Q: What does MGGAC give for trigonal Cd2BeSe3 [No. 156]?
A: The reciprocal of the direction-averaged inverse hole effective mass is 0.464 m0.

Q: What does mBJ give for orthorhombic IrAsTe [No. 29] (uniaxial strain ε = -0.75% along [010])?
A: The reciprocal of the direction-averaged inverse hole effective mass is 0.353 m0.

Q: What does DFT (PBEsol) give for trigonal Rb6OTe2 [No. 164] (remark: doubtful)?
A: The reciprocal of the direction-averaged inverse hole effective mass is 1.235 m0.

Q: What does rMGGAC give for As2OSe2 [P21]?
A: The reciprocal of the direction-averaged inverse hole effective mass is 0.301 m0.

Q: What does DFT-LDA give for monoclinic C28H16N2 [No. 15] (shear strain of +2.4% between the [010] and [001] directions) (remark: doubtful)?
A: The reciprocal of the direction-averaged inverse hole effective mass is 5.406 m0.

Task: estimate the DFT (PBEsol) result for hexagonal GaInAg2O4 [No. 187] (remark: doubtful).
Answer: reciprocal of the direction-averaged inverse hole effective mass 1.267 m0

Q: What does LAK give for monoclinic Sn3AlC3N [No. 6]?
A: The reciprocal of the direction-averaged inverse hole effective mass is 0.391 m0.

Q: What does r2SCAN meta-GGA give for delafossite CuInO2 [R-3m] (remark: doubtful)?
A: The reciprocal of the direction-averaged inverse hole effective mass is 3.284 m0.

Q: What does MS0 give for orthorhombic NbTaLi2O6 [No. 44]?
A: The reciprocal of the direction-averaged inverse hole effective mass is 1.652 m0.

Q: What does r2SCAN+D4 give for orthorhombic ZnCaBa2O4 [No. 65]?
A: The reciprocal of the direction-averaged inverse hole effective mass is 1.185 m0.

Task: estimate the r2SCAN meta-GGA result for K2InYI6 [R3].
Answer: reciprocal of the direction-averaged inverse hole effective mass 1.166 m0

Q: What does r2SCAN meta-GGA give for monoclinic Mg3Sr2BaO6 [No. 5]?
A: The reciprocal of the direction-averaged inverse hole effective mass is 2.898 m0.

Q: What does LDA+U give for TaBiV2O10 [Amm2]?
A: The reciprocal of the direction-averaged inverse hole effective mass is 1.836 m0.

Q: What does MN12-L give for rhombohedral Zn2CdMg2Se5 [No. 160]?
A: The reciprocal of the direction-averaged inverse hole effective mass is 0.440 m0.

Q: What does DFT (PBEsol) give for orthorhombic Li4TeSeO8 [No. 17] (remark: doubtful)?
A: The reciprocal of the direction-averaged inverse hole effective mass is 3.556 m0.

Task: estimate the DFT (PBEsol) result for rhombohedral Ga4B3As7 [No. 160] (ε_biax = -1% in the (0001) plane) (remark: doubtful: the gap is so narrow that the bands may be inverted).
Answer: reciprocal of the direction-averaged inverse hole effective mass 0.140 m0